Task: estimate the GGA-PBEsol result for Tl₂SBr₂Cl₄ [I4/mmm, no. 139] (remark: doubtful: the cell and its end members may not have kept one structure).
Answer: energy relative to the composition-weighted average of Tl₂SCl₆ and Tl₂SBr₆ in their Fm-3m forms 1.556 meV per atom